MoGe in P213 by MACE-MPA-0 (machine-learned potential) -> unit cell volume 125.2 Å³, number of formula units Z 4
La4Po3Te in Pm-3m by HSE06 -> unit cell volume (8 atoms) 283.7 Å³, volume per atom 35.46 Å³
ScGaBi2O6 in R3 by CHGNet 0.3.0 (machine-learned potential) -> unit cell volume (hexagonal axes, 30 atoms) 396.0 Å³
zircon-type LuPO4 by HSE06 -> unit cell volume 277.4 Å³, number of formula units Z 4
AlZnAsSe in Pmn21 by r2SCAN+rVV10 -> unit cell volume (8 atoms) 180.4 Å³
Heusler SnTiPd2 by optB86b-vdW -> unit cell volume (16 atoms) 264.3 Å³, volume per atom 16.52 Å³
fcc K by PBEsol -> unit cell volume 284.4 Å³, number of atoms in the cell 4
Sn2PtPd2 in Cmc21 by PBEsol -> unit cell volume (Z = 4) 348.5 Å³, volume per atom 17.43 Å³
C4H4N8O2 in P21/c by MACE-MPA-0+D3(BJ) (machine-learned potential) -> unit cell volume (Z = 2) 396.5 Å³, volume per atom 11.01 Å³
NiRuSi4 in C2/m by PBE -> unit cell volume (Z = 4) 336.6 Å³, volume per atom 14.03 Å³
Li2TlAsI6 in R-3 by r²SCAN -> unit cell volume (hexagonal axes) 1142 Å³, number of formula units Z 3
MoRu2B5 in P-6m2 by r²SCAN -> unit cell volume (Z = 1) 75.12 Å³, volume per atom 9.390 Å³
BaSrZr2O6 in Fm-3m by PBEsol -> unit cell volume (40 atoms) 577.2 Å³
GaAlCu6 in P-6m2 by r2SCAN+SOC -> unit cell volume 96.80 Å³, number of formula units Z 1
Gd3CeO6 in Ia-3 by r²SCAN -> unit cell volume 1294 Å³, number of formula units Z 8
FeW7Ti2 in P4/mmm by r²SCAN -> unit cell volume (Z = 1) 154.9 Å³, volume per atom 15.49 Å³
Ca2NF in R-3m by SevenNet-0 (machine-learned potential) -> unit cell volume (hexagonal axes, 12 atoms) 191.2 Å³
Pt6TaHf2Sc3 in Cmmm by optB88-vdW -> unit cell volume 429.8 Å³, number of formula units Z 2
TaNb2SiC4 in P3m1 by r²SCAN -> unit cell volume (Z = 1) 105.6 Å³, volume per atom 13.20 Å³
Tl2IBr in P4/mmm by LDA -> unit cell volume (4 atoms) 144.6 Å³
defect chalcopyrite HgIn2Te4 in I-4 by vdW-DF-cx -> unit cell volume 484.8 Å³, number of formula units Z 2
Sc5As4Se in I4/m by PET-OMat-S (machine-learned potential) -> unit cell volume (Z = 2) 413.1 Å³
CuNi in P-6m2 by PBE -> unit cell volume 22.70 Å³, number of formula units Z 1
W2Ta in Fd-3m by r2SCAN+rVV10 -> unit cell volume 413.9 Å³, number of atoms in the cell 24
Zr5HfC4 in C2/m by r²SCAN -> unit cell volume 310.5 Å³, number of atoms in the cell 20
RbKHo2S4 in C2/m by PBE -> unit cell volume 431.2 Å³, number of atoms in the cell 16, volume per atom 26.95 Å³
CuAu-I AlGaAs2 by SevenNet-l3i5 (machine-learned potential) -> unit cell volume 95.18 Å³, number of formula units Z 1
SrMgZnGe2 in I-4m2 by r²SCAN -> unit cell volume 216.9 Å³, number of formula units Z 2, volume per atom 21.69 Å³
PdBi2 in I4/mmm by LDA -> unit cell volume (Z = 2) 140.6 Å³
Ir2CuZn in P4mm by r²SCAN -> unit cell volume 53.99 Å³, number of formula units Z 1
GdSi in Pnma by r²SCAN -> unit cell volume (Z = 4) 178.6 Å³
CS2 in Cmce by PET-OMat-S+D3(BJ) (machine-learned potential) -> unit cell volume (Z = 4) 308.0 Å³